At the MACE-MPA-0 (machine-learned potential) level, Ba4Se3Te (Pmmm, No. 47) shows a conventional cell volume of 311.0 Å³ and a number of formula units Z of 1.
According to r2SCAN+U+rVV10, Cs3W2Cl9 (R3m) has a cell volume V (hexagonal axes) of 1212 Å³, a number of formula units Z of 3 and a volume per atom of 28.85 Å³.